{"formula": "Cs4Zn2PbSn", "sg": "Amm2", "xc": "r2SCAN", "hole effective mass along b [m_e]": 0.81, "hole effective mass along the a axis [m_e]": 1.7, "hole effective mass along the c axis [m_e]": 3.3}
{"formula": "ordered Hf0.5Zr0.5O2", "sg": "Pc, #7", "case": "W-on-Hf substitution paired with an Y-on-Zr substitution (WHf–YZr), ordered alloy phase", "xc": "HSE06", "remark": "some electrons of W_Hf–Y_Zr(-7) may be the host's own; W_Hf–Y_Zr(-7) may not be converged; some electrons of W_Hf(-6) may be the host's own; W_Hf(-6) may not be converged; the host may rearrange around W_Hf(-6)", "pair binding energy (n-type limit, EF = Ec, > 0 is attractive) [eV]": -0.37}
{"formula": "La2HAsO", "sg": "I-4m2, #119", "xc": "r2SCAN", "electron effective mass mn* (density of states) [m_e]": 0.54, "Nc at room temperature [cm^-3]": 1e+19, "energy of the next conduction band above the lowest one [eV]": 1.31, "hole effective mass [m_e]": 0.77, "hole DOS mass mdh [m_e]": 2.6, "Nv at room temperature [cm^-3]": 1e+20}
{"formula": "NaNbS6", "sg": "Cc", "xc": "r2SCAN", "electric field gradient Vzz at Na [×10²¹ V/m²]": -0.49, "Na-site field-gradient asymmetry parameter": 0.71, "Na NQCC (absolute value) [MHz]": 1.23, "highest Na NQR frequency [MHz]": 0.665, "electric field gradient Vzz at Nb [×10²¹ V/m²]": 3.41, "Nb-site field-gradient asymmetry parameter": 0.76}
{"formula": "Si0.6La0.24B0.16O1.8 glass", "xc": "r2SCAN+rVV10", "remark": "a learned potential made the glass", "Cahill-Pohl lower limit to the thermal conductivity at room temperature [W m-1 K-1]": 0.88, "high-temperature k_min from the Cahill model [W m-1 K-1]": 0.97, "longitudinal speed of sound [km/s]": 4.83, "transverse sound velocity [km/s]": 2.67}
{"formula": "Y3As2Se", "sg": "Immm", "xc": "r2SCAN", "4d orbital population per Y atom (occupied states)": 2.0, "4s orbital population per As atom (occupied states)": 1.5, "band center ε_4s − EF of occupied As states [eV]": -11.33, "4p orbital population per As atom (occupied states)": 4.0, "band center ε_4p − EF of occupied As states [eV]": -3.20, "4p orbital population per Se atom (occupied states)": 4.7}
{"formula": "Suzuki-type Na6CdCl8", "case": "Na-on-Cd antisite defect (NaCd)", "xc": "r2SCAN with HSE06 band edges", "remark": "further charges may be stable", "zero-phonon line energy E_ZPL for capture of an electron by the defect with charge 0 [eV]": 3.80, "Franck–Condon shift for electron capture at charge 0 [eV]": 1.82, "average phonon energy ⟨ħω⟩ for electron trapping at a defect of charge 0 [meV]": 26, "lower bound on the HR factor for electron capture at charge 0": 71.3, "classical electron capture barrier ΔEb (initial charge 0) [eV]": 0.53, "luminescence band maximum for radiative capture of an electron by the defect with charge 0 [eV]": 1.97}
{"formula": "ScAgCd2", "sg": "Fm-3m", "case": "-0.8% biaxial strain in the (111) plane", "xc": "SevenNet-l3i5 (machine-learned potential)", "lowest optical phonon frequency at Γ (imaginary shown as negative) [cm-1]": 85.74}
{"formula": "Cu2InAlSe2S2", "sg": "C2, #5", "xc": "r2SCAN", "dimensionless Fröhlich coupling strength for electrons": 0.258, "binding energy of the electron polaron [meV]": 8.7, "polaron mass for electrons [m_e]": 0.16, "αh": 0.711, "stabilisation energy of the hole polaron [meV]": 24, "effective LO phonon energy ħω_LO [meV]": 34}
{"formula": "Sr4SnO6 (02-21)", "sg": "R-3c, #167", "case": "O (out of Sr2O2) termination above O and Sr, from the bulk band edges", "xc": "HSE06", "valence band maximum below the vacuum level [eV]": 6.00}
{"formula": "MgV3O6", "sg": "P1, #1", "xc": "r2SCAN with spin–orbit coupling", "spin-only magnetisation [T]": 0.52}
{"formula": "Y2NiAuAl4", "sg": "Amm2, #38", "xc": "r2SCAN", "reflectance at 450 nm [%]": 51, "reflectance at 550 nm [%]": 55, "reflectance at 633 nm [%]": 58, "reflectance at 650 nm [%]": 58}
{"formula": "ZrPd4Pt3", "sg": "Immm, #71", "xc": "r2SCAN", "electric field gradient Vzz at Zr [×10²¹ V/m²]": 2.33, "Zr-site field-gradient asymmetry parameter": 0.66, "Zr NQCC (absolute value) [MHz]": 9.93, "highest Zr NQR frequency [MHz]": 2.78}
{"formula": "KAgSrCl4", "sg": "P21/m", "xc": "HSE06", "computed lowest direct bandgap [eV]": 4.77, "computed E_gap with SO coupling [eV]": 4.66}
{"formula": "cubic Mo3Al2C (110) grown on cubic CdS (110)", "xc": "r2SCAN+rVV10", "shortest interatomic distance across the interface [Å]": 2.29, "dipole-induced potential shift at the interface [eV]": -0.16}
{"formula": "TaNb2Se", "sg": "P4/nmm, #129", "xc": "PBEsol", "shear modulus μ [GPa]": 44, "elastic modulus (E) [GPa]": 112}
{"formula": "Rh8Pt2Sn", "sg": "C2/m, #12", "xc": "r2SCAN", "enthalpy of formation [eV atom⁻¹]": -0.10}
{"formula": "Ba2Pt4GaSb3", "sg": "P-4m2, #115", "xc": "r2SCAN", "Ga NQCC (absolute value) [MHz]": 8.83, "highest Ga NQR frequency [MHz]": 4.41}
{"formula": "C13H13NO2", "sg": "Cc, #9", "xc": "r2SCAN+rVV10 shifted to the HSE06 gap", "n(0)": 1.75, "ion-clamped dielectric constant": 3.06, "optical constant n at 589 nm": 1.78, "long-wavelength birefringence": 0.195, "optical anisotropy Δn (589 nm)": 0.222, "Abbe's number": 29}
{"formula": "MgGe4O9", "sg": "C2, #5", "xc": "rigid-ion Morse (force field)", "remark": "without LO-TO splitting", "ω_max(Γ) [cm-1]": 989}
{"formula": "NbV3(PO4)6", "sg": "P1, #1", "xc": "r2SCAN+U", "me* [m_e]": 27.00}
{"formula": "YSc3S6", "sg": "P2_1/m, #11", "case": "p-type carriers", "xc": "r2SCAN with spin–orbit coupling", "remark": "The undoped crystal's own electrons and holes change the coefficient by 10 μV/K or more up to 10¹⁸ per cm³ at 900 K, and the second set's often at heavier doping and lower temperature too. Those values hang on the gap, and on giving electrons and holes the same relaxation time. r2SCAN usually makes a gap too narrow. HSE06 gives these bands a gap of 1.55 eV", "Seebeck coefficient S at T = 600 K and doping concentration 1e+18 cm⁻³ [μV K⁻¹]": 557, "Seebeck coefficient S at T = 600 K and doping concentration 1e+19 cm⁻³ [μV K⁻¹]": 360, "Seebeck coefficient S at T = 600 K and doping concentration 1e+20 cm⁻³ [μV K⁻¹]": 172, "Seebeck coefficient S at T = 600 K and doping concentration 1e+21 cm⁻³ [μV K⁻¹]": 32}
{"formula": "AuInSe2", "sg": "P42/m", "xc": "r2SCAN+rVV10", "electric field gradient Vzz at In [×10²¹ V/m²]": -5.23, "In-site field-gradient asymmetry parameter": 0.00, "In NQCC (absolute value) [MHz]": 97.7, "highest In NQR frequency [MHz]": 16.3, "electric field gradient Vzz at Se [×10²¹ V/m²]": -4.20, "Se-site field-gradient asymmetry parameter": 0.69}
{"formula": "Tm5Ru2O12", "sg": "C2/m, #12", "xc": "r2SCAN", "remark": "4f levels left out", "E above hull [meV atom⁻¹]": 0.0, "crystallographic density Dx [g/cc]": 8.67, "total moment (4f moments not included) [μB per formula unit]": 0.00}
{"formula": "CuCdAlS3", "sg": "Cm, #8", "xc": "r2SCAN", "largest electro-optic tensor element rij [pm/V]": 2.81, "largest EO figure of merit n³r [pm/V]": 42.6, "maximum electro-optic figure of merit n³r/ε (ε along the field) [pm/V]": 4.79}
{"formula": "KBaPSe4", "sg": "Pnma, #62", "xc": "r2SCAN", "r2SCAN gap without SOC [eV]": 1.48}
{"formula": "Sc2Zr2SbAs", "sg": "I4mm, #107", "xc": "r2SCAN", "density of states at the Fermi level [per eV per atom]": 0.98}
{"formula": "Hf0.57Al0.37Zr0.06O1.815 glass", "xc": "r2SCAN with HSE06's shift", "remark": "a learned potential made the glass", "computed optical band gap (Tauc) [eV]": 5.545, "index of refraction (n) for 633 nm light": 1.980}
{"formula": "Ca2Pd5Zn2In", "sg": "P4/mbm, #127", "xc": "r2SCAN", "interband contribution to ε2 at 0.5 eV": 47, "interband contribution to ε2 at 0.75 eV": 34, "interband contribution to ε2 at 1 eV": 47, "interband contribution to ε2 at 1.25 eV": 34, "interband contribution to ε2 at 1.5 eV": 21, "interband contribution to ε2 at 2 eV": 11}
{"formula": "BeCdSe2", "sg": "P-4m2, #115", "xc": "r2SCAN", "lowest optical phonon frequency at Γ (imaginary shown as negative) [cm-1]": 78.62, "average high-frequency dielectric constant": 6.138, "direction-averaged n(0)": 2.478, "birefringence (ne − no)": 0.074}
{"formula": "Hg2Zn5S7", "sg": "R3m, #160", "xc": "PET-OMAD-S (machine-learned potential)", "B0 [GPa]": 69}
{"formula": "CoPd12Cu6", "sg": "R-3", "xc": "r2SCAN", "enthalpy of formation [eV atom⁻¹]": -0.06}